DFT results

Compound, Space group, Method, Remark, Result
ScZr2In, I4/mmm, r2SCAN+rVV10, -, magnetic moment 0.00 μB per formula unit
K2NaCeF8, I-4m2, r²SCAN, -, total magnetic moment 1.00 μB per formula unit
La16LuBi15O48, R3, B3LYP, -, net magnetic moment 0.00 μB/formula unit
Cr4C3N, P-6m2, r²SCAN, -, total spin moment 0.00 μB per formula unit
GdSH, P-6m2, r²SCAN, other calculations of this phase find no net moment, net moment per formula unit 7.00 μB
V3B, Pm-3n, r²SCAN, -, total magnetic moment 1.29 μB per formula unit
L12 VNi3, -, r²SCAN, -, magnetic moment per formula unit 0.00 μB
Ni2CoSe2, Ibam, r²SCAN, -, total magnetic moment 0.00 μB/formula unit
MnFeGe, Pmmn, rev-vdW-DF2+SOC, other calculations of this phase find no net moment, magnetic moment per formula unit 4.92 μB
Cu2Co3O4, I-42m, r2SCAN+U, -, total magnetic moment per formula unit 0.00 Bohr magnetons
magnesium orthosilicate, P4/nmm, r²SCAN, -, magnetic moment 0.00 μB per formula unit
Fe10Ga5Sn, Immm, LDA, another spin order may be lower, net moment 18.26 μB/formula unit
CuPSe, Pbcn, r²SCAN, -, total magnetic moment per formula unit 0.00 μB
LiCoSCl, I212121, r²SCAN, -, magnetic moment 0.00 μB per formula unit
CsTi11Bi3, P-3m1, r2SCAN+rVV10, -, magnetic moment 0.00 μB per formula unit
TiGe2N4, P4122, r²SCAN, -, total spin moment per formula unit 0.00 μB
Sn2MnTe4, C2/m, HISS, doubtful: it relaxed to a cell whose proportions differ from the given one's by over 8%; other calculations of this phase find no net moment, net magnetic moment 5.00 μB/formula unit
In2AsO4I, P-1, r2SCAN+rVV10, -, magnetic moment 0.00 μB per formula unit
AuInCr4Te8, F-43m, PBEsol, another spin order may be lower, magnetic moment per formula unit 11.81 μB
Ti3RhN, P4/mmm, r²SCAN, -, total magnetic moment per formula unit 0.00 μB
Zr3Ir, Pm-3n, r²SCAN, -, magnetic moment per formula unit 0.00 μB
Sr3HgIn8I32, C2/m, optB86b-vdW, -, total spin moment 0.00 μB per formula unit
BiUO4, R-3m, HSE06, -, total magnetic moment per formula unit 0.00 Bohr magnetons
CrNiAg2, Pma2, r²SCAN, the magnetic order is undecided, net moment 0.62 μB/formula unit